DFT results

r2SCAN predicts that a-Ge₀.₅₃Ti₀.₂₂Nb₀.₀₆Te₀.₁₉O₂.₀₃ (remark: a learned potential made the glass) has a static dielectric constant ε0 of 11.3. r2SCAN predicts that In₅Se (space group P4/mmm) has an electronic density of states at the Fermi level N(EF) of 0.32 per eV per atom. r2SCAN gives Hf₃MoC₄ (space group R3̄m) an average QTAIM charge of Hf of 2.06 e, an average QTAIM charge of Mo of 1.48 e and an average QTAIM charge of C of -1.92 e. r2SCAN gives YMg₄Pd (space group Pmma) an imaginary dielectric function ε2 (interband only) at 0.5 eV of 82, an imaginary dielectric function ε2 (interband only) at 0.75 eV of 57, an imaginary dielectric function ε2 (interband only) at 1 eV of 37, an imaginary dielectric function ε2 (interband only) at 1.25 eV of 30, an imaginary dielectric function ε2 (interband only) at 1.5 eV of 26 and an imaginary dielectric function ε2 (interband only) at 2 eV of 18. r2SCAN predicts that Zr₄CN₃ (space group R3̄m) has an incompressibility of 253 GPa. DD-RSH-CAM predicts that a vacancy on the oxygen sublattice (VO) in Al₄SiO₈ (space group C2/m) (Wyckoff 4i, at 0.36 0 0.54 in direct coordinates) (remark: further charges may be stable) has a (+2/0) defect level above the top of the valence band of 5.13 eV and a (+2/0) defect level below the bottom of the conduction band of 3.76 eV. r2SCAN predicts that Ti₅Nb (space group Cm) has a volume per atom of 17.5 Å³ per atom. r2SCAN shifted to the HSE06 gap predicts that cubic copper oxyselenite has a threshold energy for direct absorption of 10 per micrometer of 3.76 eV, a linear absorption coefficient (direct transitions, 589 nm) of 0.00 per μm and an ideal PCE at 0.5 μm absorber thickness (direct transitions only) of 0.7 %. r2SCAN predicts that Ni₆AlGe (space group P4/mmm) has a hyperbolic bandwidth of 0.00 eV and an average interband ε₂ between 800 and 2500 nm of 61. r2SCAN gives Ti2TaPtN (space group P4/mmm) a site-projected magnetic moment of Ti of 0.23 μB and a site-projected magnetic moment of Ta of 0.10 μB. r2SCAN predicts that La₂RuIn₈ (space group P4/mmm) has an incompressibility of 66 GPa. r2SCAN+U shifted to the HSE06 gap gives UO(AsO₄) (space group C2/c) a n (E ∥ b, λ = 589 nm) of 1.83, a refractive index at 589 nm normal to the bc plane of 1.85 and a real part of the refractive index for E ∥ c at 589 nm of 1.97.